Cs2NiPuO6 (C2/m); r²SCAN+U; magnetisation 0.12 T
Co₅NiPt₄ (Pmmm, No. 47); r2SCAN; magnetisation 1.13 T; spin polarisation at Fermi level -52 %
CsPu(PO₄)₂ (P3̄, No. 147); r2SCAN; magnetisation 0.17 T
AmTaN₃ (Pnma, No. 62); r2SCAN; magnetisation 0.93 T; spin polarisation at Fermi level 100 %
CsPuHCl₆ (P1, No. 1); r²SCAN+U; magnetisation 0.15 T
C4H6CuO6 (P21/c); r²SCAN+rVV10; magnetisation 0.078 T
Rb3Y3PuO8 (R-3m); r²SCAN+U; magnetisation 0.17 T
AcCr₄Am₃O₁₂ (Pm, No. 6); r²SCAN+U; magnetisation 0.90 T
La₄CoAl (P2₁/m, No. 11); r2SCAN; magnetisation 0.026 T; spin polarisation at Fermi level 4 %
MgMn₃(P₂O₇)₂ (P2₁/c, No. 14); r²SCAN+U; magnetisation 0.23 T
Sc2N (I41/amd); r2SCAN; magnetisation 0.18 T; spin polarisation at Fermi level -6 %
Ti₇Bi₂ (P6̄2m, No. 189); r2SCAN; magnetisation 0.003 T; spin polarisation at Fermi level 6 %
Rb2Cu3AcF12 (R-3m); r2SCAN; magnetisation 0.17 T; spin polarisation at Fermi level -100 %
Sc₅Si₃ (I4/mcm, No. 140); r2SCAN; magnetisation 0.083 T; spin polarisation at Fermi level 60 %
Fe₂Pd₉Au (P4/mmm, No. 123); r2SCAN; magnetisation 0.64 T; spin polarisation at Fermi level -54 %
Li₂SrPuBr₈ (P1̄, No. 2); r²SCAN+rVV10; magnetisation 0.12 T
VPd₂Pt₄ (C2/m, No. 12); r2SCAN; magnetisation 0.12 T; spin polarisation at Fermi level 41 %
BaTi10O20 (P-1); r²SCAN+U; magnetisation 0.061 T
Ag₃Co₂Cl₈ (C2/m, No. 12); r²SCAN+U; magnetisation 0.19 T; spin polarisation at Fermi level 67 %
Ce₃ONSe₂ (C2/m, No. 12); r2SCAN; magnetisation 0.22 T
AlCr4S8 (F-43m); r2SCAN; magnetisation 0.53 T; spin polarisation at Fermi level 100 %
Y₂CuP (Amm2, No. 38); r2SCAN; magnetisation 0.13 T; spin polarisation at Fermi level 4 %
Ba₄PdAu (C2/c, No. 15); r²SCAN+rVV10; magnetisation 0.016 T; spin polarisation at Fermi level 3 %
NaCaPuCl₆ (P3̄1c, No. 163); r²SCAN+U; magnetisation 0.22 T
Cs2Pu3O8(TeO3)2 (P-1); r2SCAN; magnetisation 0.057 T
Ti₂CuZn₃ (Pmm2, No. 25); r2SCAN; magnetisation 0.12 T; spin polarisation at Fermi level 0.0 %
C₂₄H₂₄FeN₆O₂Se₂ (P1̄, No. 2); r²SCAN+rVV10; magnetisation 0.076 T
SnNbCl6 (C2/m); r²SCAN+rVV10; magnetisation 0.054 T
Y₄Co₃C₅ (C2/m, No. 12); r2SCAN; magnetisation 0.063 T; spin polarisation at Fermi level 36 %
ScCoAs (P2₁/m, No. 11); r2SCAN; magnetisation 0.22 T; spin polarisation at Fermi level -65 %
La₄BiSb₂ (I4̄2d, No. 122); r²SCAN+rVV10; magnetisation 0.074 T; spin polarisation at Fermi level -15 %
Li₄MnTiO₆ (C2, No. 5); r²SCAN+U; magnetisation 0.34 T